With hybrid DFT (HSE06), we obtain for Li2ReCl6 (P-31m) (using the Li2ReBr6 cell parameters) a theoretical energy band gap of 3.0 eV.

Calculations on RuRh4In5 (P4/mmm) with DFT (r2SCAN) yield an unscreened plasma frequency of 4.07 eV, a root-mean-square Fermi velocity of 6.01 ×10⁵ m/s, a figure of merit ρ_0λ of 21.3 ×10⁻¹⁶ Ω m², a minimum plasma energy ħω_p of 3.80 eV, a highest plasma frequency ω_p in any direction of 4.20 eV and a product of resistivity and electron mean free path along the most favourable axis of 19.4 ×10⁻¹⁶ Ω m².

Calculations on Cs6Bi4O9 (P-1) with DFT (r2SCAN) yield an energy above the convex hull of 9 meV/atom, an atomization energy per atom of 3.50 eV atom⁻¹, a density of 6.05 g/cm³ and a ΔH_f (incl. SOC) of -1.388 eV atom⁻¹.

Calculations on Mg3CdO4 (Pmmm) with DFT (r2SCAN) yield an effective mass of electrons of 0.32 m_e.

With r2SCAN+rVV10 with HSE06 band edges, we obtain for Im-3m V(110) on F-43m InP(110) (remark: this method failed a lab check: a barrier's change between two metals on one substrate) an n-type barrier height of 0.0869 eV and a p-type barrier height of 1.30 eV.

With hybrid DFT (HSE06), we obtain for TiNb3S6 (P6322) a smallest eigenvalue of the electron effective-mass tensor of 0.64 m_e, a largest eigenvalue of the electron effective-mass tensor of 1.1 m_e, a DOS effective mass m_d* of the conduction band of 0.57 m_e, an effective density of states at the conduction band edge at 300 K of 1.1e+19 cm⁻³, a hole effective mass m_p* of 0.23 m_e and a smallest principal hole effective mass of 0.21 m_e.

With DFT (r2SCAN), we obtain for Rb2ZnGaAs2Br (I-4m2) a formation energy of -0.9 eV atom⁻¹.

Calculations on Y4CS3 (Cmmm) with DFT (r2SCAN) yield an average Bader volume of Y of 14.8 Å3, an average Bader volume of C of 21.7 Å3 and an average Bader volume of S of 26.8 Å3.

Calculations on Nb4Pt5Ge5 (I-4) with r2SCAN shifted to the HSE06 gap yield a theoretical onset energy in excess of the band gap E_g of 0.32 eV, a direct absorption edge (α = 10 μm⁻¹) of 1.91 eV, a direct-transition absorption coefficient α(589 nm) of 19 per μm and a theoretical maximum power conversion efficiency of a 0.5 μm thick solar cell from direct absorption of 22.3 %.

With r2SCAN+rVV10, we obtain for CsUTe6 (Pnma) a spin contribution to the total magnetic moment with SOC of 1.91 μB per formula unit.

With r2SCAN-L, we obtain for Ca2RuN2 (I4/mmm) a V/N of 16 Å³ per atom.

With r2SCAN+rVV10, we obtain for the ScAuSn (100)/Ca2GeO4 (101) interface a W_sep of 1.13 J/m^2, a shortest interatomic distance across the interface of 2.10 angstrom and an interface dipole of 2.95 eV.